LaMg12 in I4/mmm; r2SCAN; cell volume (Z = 2): 629.5 Å³
Cr2HfN5Zr2 in C2/m; PET-OMat-S (machine-learned potential); cell volume: 217.8 Å³; number of formula units Z: 2
Al4As3Ga4P5 in Pmm2; GAM; cell volume: 351.0 Å³; number of formula units Z: 1
karelianite (O3V2); PBEsol (remark: doubtful); cell volume (hexagonal axes): 281.9 Å³; number of atoms in the cell: 30
Hf3BC3 in P4/mmm; HSE06; cell volume (7 atoms): 82.98 Å³
AlCuRh in P3m1; MACE-MPA-0 (machine-learned potential); cell volume (Z = 1): 40.93 Å³
Ca6Sr in R-3; PBEsol; cell volume (hexagonal axes): 876.3 Å³; number of atoms in the cell: 21; volume per atom: 41.73 Å³
KLiTe in P4/nmm; r2SCAN+rVV10; cell volume: 177.2 Å³; number of atoms in the cell: 6
KNbS2 in P-6m2; r2SCAN; cell volume (4 atoms): 80.54 Å³; volume per atom: 20.13 Å³
antifluorite Li2Se; PBE; cell volume (12 atoms): 216.5 Å³
K2MoOBr5 in I4mm; mBEEF; cell volume (18 atoms): 564.5 Å³
AsCuF7Sr in P21/c; r2SCAN; cell volume: 1238 Å³; number of formula units Z: 8; volume per atom: 15.47 Å³